Crystal; Space group; Method; Result
chalcopyrite BeSnAs2; I-42d; r²SCAN; "field gradient Vzz (Be) -0.059 ×10²¹ V/m²; field gradient's asymmetry (Be) 0.00; quadrupole coupling size (Be) 0.076 MHz; highest NQR line (Be) 0.038 MHz; field gradient Vzz (Sn) 1.33 ×10²¹ V/m²; field gradient's asymmetry (Sn) 0.00"
Fr2PuBr6; #225; r2SCAN+U; "field gradient Vzz (Fr) 1.03 ×10²¹ V/m²; field gradient's asymmetry (Fr) 0.00; field gradient Vzz (Br) 9.84 ×10²¹ V/m²; field gradient's asymmetry (Br) 0.13; quadrupole coupling size (Br) 73.5 MHz; highest NQR line (Br) 36.8 MHz"
Mg2Cu2Al3; #12; r²SCAN; "field gradient Vzz (Mg) -0.97 ×10²¹ V/m²; field gradient's asymmetry (Mg) 0.18; quadrupole coupling size (Mg) 4.69 MHz; highest NQR line (Mg) 1.40 MHz; field gradient Vzz (Cu) 1.13 ×10²¹ V/m²; field gradient's asymmetry (Cu) 0.15"
germanium diiodide; #186; r2SCAN+rVV10; "field gradient Vzz (Ge) 0.44 ×10²¹ V/m²; field gradient's asymmetry (Ge) 0.00; quadrupole coupling size (Ge) 2.11 MHz; highest NQR line (Ge) 0.351 MHz"
barium hexatitanate; #2; r²SCAN; "field gradient Vzz (Ba) -1.80 ×10²¹ V/m²; field gradient's asymmetry (Ba) 0.81; quadrupole coupling size (Ba) 10.3 MHz; highest NQR line (Ba) 5.67 MHz"
Rb2BeBr4; P21/m; r2SCAN+rVV10; "field gradient Vzz (Be) 0.095 ×10²¹ V/m²; field gradient's asymmetry (Be) 0.39; quadrupole coupling size (Be) 0.122 MHz; highest NQR line (Be) 0.063 MHz"
MnAu3; #139; r²SCAN; "field gradient Vzz (Mn) 0.33 ×10²¹ V/m²; quadrupole coupling size (Mn) 2.61 MHz; highest NQR line (Mn) 0.773 MHz"
Mn2Rh2O7; #227; r2SCAN+U; "field gradient Vzz (Mn) -1.43 ×10²¹ V/m²; field gradient's asymmetry (Mn) 0.00; quadrupole coupling size (Mn) 11.4 MHz; highest NQR line (Mn) 3.42 MHz; field gradient Vzz (Rh) -3.69 ×10²¹ V/m²; field gradient's asymmetry (Rh) 0.00"